- trigonal HgZnS2 (space group No. 156): Stillinger-Weber (force field) K_0 87 GPa